DFT results

Formula, Space group, Theory, net magnetic moment μ [μB per atom]
LiTl3Sb4O12, "P3, no. 143", r2SCAN meta-GGA, 0.00
Bi2FeCrO6, Pc, r²SCAN+U, 0.00